inverse spinel cobalt gallate (Imma, orthorhombic) by BLYP -> cell parameter a 5.871 Å, b-axis length 6.067 Å, lattice parameter c 8.572 Å
NpSrKBr6 (P-31c, trigonal) by r²SCAN+rVV10 -> net magnetic moment μ 0.00 Bohr magnetons per atom
P2Se2O9 (Cc, monoclinic) by r²SCAN (remark: signs depend on the cell's orientation) -> piezoelectric strain tensor component d31 2.7 pC/N, piezoelectric strain tensor component d32 -16.1 pC/N, piezoelectric strain tensor component d33 11.5 pC/N, piezoelectric strain tensor component d35 -12.8 pC/N
TaON (Pbca) by r²SCAN -> net magnetic moment μ 0.00 Bohr magnetons per atom